crystal	symmetry	system	method	result
hexagonal BFeTa	P-62m, hexagonal	-	r²SCAN	orientation-averaged linear expansion coefficient α(300 K) 5.9 10⁻⁶/K; average linear thermal expansion coefficient between 300 and 1000 K 6.9 10⁻⁶/K; mean linear CTE at 300 K (full QHA) 6.0 10⁻⁶/K; average Gruneisen parameter at 300 K 1.48; thermal pressure coefficient γV at 300 K 4.6 MPa/K; volumetric expansion from zero-point vibrations relative to the static lattice 0.53 % of volume
ZnO/Mg0.0625Zn0.9375O on GaN(10−10)	-	-	HSE06 + spin-orbit coupling	conduction-band offset (Mg0.0625Zn0.9375O minus ZnO) 0.0792 eV; calculated bandgap of ZnO 2.47 eV; calculated bandgap of Mg0.0625Zn0.9375O 2.61 eV
hexagonal B4CrMg	P6/mmm, hexagonal	-	r²SCAN	spectral position of the reflectivity minimum 540 nm; dip reflectance 42 %
trigonal Li3LuP2	P-3m1, trigonal	-	r²SCAN shifted to the HSE06 gap	ordinary refractive index at 589 nm 3.91; RI at 589 nm (along c) 4.23
TlRuV2O8	C2/m	-	HSE06	calculated Eg (direct) 1.95 eV
cubic Ni4Sn4Sr3	I-43m, cubic	-	r²SCAN	Fermi-level density of states 0.24 per eV per atom
tetragonal FNdSe	P4/nmm, tetragonal	-	r²SCAN	K/G 1.96; vl 4.82 km/s; shear sound velocity 2.66 km/s; average sound velocity 2.96 km/s; Debye temp. 327 K; theoretical minimum κL 0.78 W/(m·K)
cubic F6SnSr	Fm-3m, cubic	native F interstitial (F_i)	r²SCAN with HSE06 band edges	no-phonon line energy for electron trapping by the defect in charge state 0 5.16 eV